AgC6F5 (pentafluorophenylsilver) (Cmcm, #63) by r2SCAN+rVV10 => isochoric heat capacity (50 K) 47 J/(mol K), isochoric heat capacity (100 K) 86 J/(mol K), isochoric heat capacity (200 K) 140 J/(mol K), isochoric heat capacity (298 K) 176 J/(mol K), isochoric heat capacity (600 K) 239 J/(mol K), isochoric heat capacity (1000 K) 272 J/(mol K)
Y2RuIr3P4 (P-4m2, #115) by r2SCAN => energy above hull 21 meV/atom, cohesive energy 6.07 eV/atom, states at Fermi level 0.35 per eV per atom, unenhanced Sommerfeld coefficient 8.3 mJ/(mol K²), density 10.16 g/cm³, formation energy with spin-orbit coupling -1.119 eV/atom
Ac6SbO12 (R-3, #148) by r2SCAN => energy above hull 56 meV/atom, cohesive energy 6.22 eV/atom, states at Fermi level 0.64 per eV per atom, unenhanced Sommerfeld coefficient 28.5 mJ/(mol K²), density 8.25 g/cm³, formation energy with spin-orbit coupling -3.178 eV/atom
NbRh2Cu (P4/mmm) by PBEsol+DMFT => electronic heat capacity coefficient γ 2.304 mJ/(mol K²)
LaMg2Au2Sn2 (R-3m, #166) by r2SCAN => energy above hull 51 meV/atom, cohesive energy 3.57 eV/atom, states at Fermi level 0.28 per eV per atom, unenhanced Sommerfeld coefficient 4.62 mJ/(mol K²), density 8.50 g/cm³, formation energy with spin-orbit coupling -0.627 eV/atom
PdTi6N4 (Cmcm, #63) by r2SCAN => energy above hull 29 meV/atom, cohesive energy 6.24 eV/atom, states at Fermi level 0.44 per eV per atom, unenhanced Sommerfeld coefficient 11.3 mJ/(mol K²), density 5.97 g/cm³
Cu2HgSnTeSe3 (Cm, #8) by r2SCAN+rVV10 => vibrational entropy (50 K) 65.6 J/(mol K), vibrational entropy (100 K) 148.8 J/(mol K), vibrational entropy (200 K) 265.6 J/(mol K), vibrational entropy (298 K) 341.6 J/(mol K), vibrational entropy (600 K) 478.4 J/(mol K), vibrational entropy (1000 K) 579.2 J/(mol K)
SmPd2Ga2 (I4/mmm, #139) by r2SCAN => energy above hull 26 meV/atom, states at Fermi level 0.67 per eV per atom, unenhanced Sommerfeld coefficient 7.90 mJ/(mol K²), density 8.97 g/cm³
CrH2 (chromium dihydride) (I4/mmm, #139) by r2SCAN => energy above hull 0.0 meV/atom, cohesive energy 2.72 eV/atom, states at Fermi level 0.18 per eV per atom, unenhanced Sommerfeld coefficient 1.29 mJ/(mol K²), density 4.45 g/cm³
Pt2CuAl (P4/mmm, #123) by PET-OMAD-S (machine-learned potential) => lowest optical phonon at the zone centre (negative if imaginary) 98.18 cm⁻¹, mean linear thermal expansion coefficient at 300 K 9.914 10⁻⁶/K, mean Grüneisen parameter at 300 K 2.060, heat capacity at constant pressure at 300 K 95.56 J/(mol K), entropy at 298.15 K 136.68 J/(mol K)
TiCo6Al6 (Immm, #71), under biaxial strain of +2% in the (001) plane by PBEsol+DMFT => electronic heat capacity coefficient γ 69.11 mJ/(mol K²)
Hf3Te4S2 (P3m1, #156) by r2SCAN+rVV10 => energy above hull 23 meV/atom, cohesive energy 5.26 eV/atom, states at Fermi level 0.11 per eV per atom, unenhanced Sommerfeld coefficient 2.43 mJ/(mol K²), density 7.34 g/cm³, formation energy with spin-orbit coupling -1.229 eV/atom
Sc2Mg3Pd4 (P-3m1, #164) by r2SCAN => energy above hull 40 meV/atom, cohesive energy 4.00 eV/atom, states at Fermi level 0.54 per eV per atom, unenhanced Sommerfeld coefficient 11.43 mJ/(mol K²), density 6.27 g/cm³
FeRh2Ir (I-4m2, #119) by r2SCAN => energy above hull 35 meV/atom, cohesive energy 5.77 eV/atom, states at Fermi level 0.71 per eV per atom, unenhanced Sommerfeld coefficient 6.72 mJ/(mol K²), density 13.92 g/cm³, formation energy with spin-orbit coupling -0.102 eV/atom
Ba2AuZn3Ge4 (P-4m2, #115) by r2SCAN => energy above hull 41 meV/atom, cohesive energy 3.18 eV/atom, states at Fermi level 0.31 per eV per atom, unenhanced Sommerfeld coefficient 7.2 mJ/(mol K²), density 7.26 g/cm³, formation energy with spin-orbit coupling -0.445 eV/atom
Rh6ZnPt (Cmmm, #65) by PBEsol+DMFT => electronic heat capacity coefficient γ 23.288 mJ/(mol K²)
Ni3In with 2/6 of the In sublattice occupied by Zn by r2SCAN => volume change on forming from the elements -9.82 %, heat of formation -0.0564 eV/atom, energy above competing phases 0.060 eV/atom
LaMg9Ni3 (C2/m, #12) by r2SCAN => energy above hull 63 meV/atom, cohesive energy 2.63 eV/atom, states at Fermi level 0.52 per eV per atom, unenhanced Sommerfeld coefficient 16.0 mJ/(mol K²), density 3.52 g/cm³
ScCo3Al2 (P4/mmm, #123) by PBEsol+DMFT => electronic heat capacity coefficient γ 7.992 mJ/(mol K²)
ZrFe3Si2 (P6/mmm, #191), temperature: 300 by self-consistent phonons (a learned potential corrected by r2SCAN, on DFT's structure as the potential relaxed it when warm) => vibrational entropy at 300 K by SCPH in a potential corrected to r2SCAN 147.0 J/(mol K), temperature from which it is stable by SCPH in a potential corrected to r2SCAN 0.0 K, anharmonicity σ, without zero-point motion, at 300 K by SCPH in a potential corrected to r2SCAN 0.12
Mo2Co3Si4 (100) surface (Imm2, #44), 7.7 Å thick by PBEsol+DMFT => electronic heat capacity coefficient γ 11.979 mJ/(mol K²)
amorphous Zr–Pd–N (58 at.% Zr, 8 at.% Pd and 34 at.% N) by r2SCAN (remark: a learned potential made the glass; some cells are partly ordered) => states at Fermi level 0.50 per eV per atom, bare Sommerfeld coefficient 1.4 ×10⁻⁴ k_B/K per atom
TiTaN2 (P4/mmm, #123) by r2SCAN => energy above hull 154 meV/atom, cohesive energy 7.05 eV/atom, states at Fermi level 0.42 per eV per atom, unenhanced Sommerfeld coefficient 3.96 mJ/(mol K²), density 10.56 g/cm³, formation energy with spin-orbit coupling -1.491 eV/atom
ZnZr4N3 (P63/mmc, #194) by r2SCAN => energy above hull 62 meV/atom, cohesive energy 6.33 eV/atom, states at Fermi level 0.41 per eV per atom, unenhanced Sommerfeld coefficient 7.68 mJ/(mol K²), density 6.94 g/cm³